Calculated properties

Formula & Space group & System & Theory & Remark & Result \\
\hline
Ba2IrSi & R3m & - & r2SCAN+rVV10 & - & volume 34 Å³/atom \\
hexagonal zinc scandium aluminum oxide (Zn4ScAlO7) & P6_3/mmc & - & HSE03 & - & calculated bandgap 3.4 eV \\
cubic palladium copper boride (Pd3Cu3B) & Fd-3m & - & r2SCAN & - & ε_2 at 0.5 eV excluding the intraband (Drude) term 99; ε_2 at 0.75 eV excluding the intraband (Drude) term 75; ε_2 at 1 eV excluding the intraband (Drude) term 47; ε_2 at 1.25 eV excluding the intraband (Drude) term 28; ε_2 at 1.5 eV excluding the intraband (Drude) term 20; ε_2 at 2 eV excluding the intraband (Drude) term 21 \\
trigonal Co-Cu-In compound CoCu3In6 & P3m1 & - & MACE-MPA-0 (machine-learned potential) & - & volume 19 Å³/atom \\
monoclinic Cu2SiSe3 & Cc & - & PBEsol & doubtful: it relaxed to a cell whose proportions differ from the given one's by over 8% & formation energy -0.3 eV atom⁻¹ \\
orthorhombic potassium nickel sulfide (K2Ni3S4) & Fddd & - & r2SCAN & - & mean phonon frequency ⟨ω⟩ for K atoms 100 1/cm; mean phonon frequency ⟨ω⟩ for Ni atoms 207 1/cm; mean phonon frequency ⟨ω⟩ for S atoms 261 1/cm \\
trigonal ordered CsBa0.25Sr0.75AsO3 & P3 & - & DD-r2SCANH with spin-orbit coupling & - & DD-r2SCANH minimum direct gap minus fundamental gap 0.00 eV \\
V2MoC2 & Cmc21 & on the lattice of V2CrC2 & PBEsol & - & mean density of states in a window of roughly ±0.2 eV centred on E_F 0.543 states/eV per atom \\
monoclinic tantalum vanadium phosphide (TaVP4) & Cm & - & r2SCAN & - & CIELAB lightness 74; CIELAB a* 1; CIELAB b* 0.00; C* (CIELAB color) 1 \\
Sc2RuB2 & Cmmm & - & r2SCAN & - & volume 13 Å³/atom \\
La2PdCu & Amm2 & - & r2SCAN & - & optical absorption per unit volume of a small spherical particle in water between 400 and 700 nm 22 μm²/μm³; optical absorption per unit volume of a small spherical particle in water between 700 and 1350 nm 6.8 μm²/μm³ \\
tetragonal cesium gallium fluoride (CsGaF4) & P4/mmm & - & r2SCAN with spin–orbit coupling & - & spin-orbit-induced spin splitting in the valence band 0.00 meV; coefficient α of the SOC-induced valence-band spin splitting 0.00 eV Å; conduction-band spin splitting Δ_c 0.00 meV; spin-splitting strength α in the conduction band 0.00 eV Å \\
tetragonal lithium nickel rhodium antimonide (LiNiRhSb) & P4/nmm & (112) face, NM calculation & r2SCAN & - & work function φ 4.1 eV \\
amorphous Al84Si16 oxide & - & - & r2SCAN+rVV10 & a learned potential made the glass; this method failed its lab check; its conductivities tend to be low & Allen–Feldman thermal conductivity κ_AF at T = 600 K 1.68 W/m·K \\
clinoenstatite (MgSiO3) & - & Mg-site Li, 4e site, x = 0.24, y = 0.01, z = 0.46, in the growth limit that most favours the defect & r2SCAN with HSE06 band edges & further charges may be stable & formation energy for E_F in the middle of the band gap -0.13 eV \\
monoclinic La-Ni-Ga compound La2Ni2Ga & C2/c & (010) face, film thickness 8.2 Å & vdW-DF-C09 & doubtful: it includes the strain energy of another functional's geometry & surface energy σ 1.6 J m-2 \\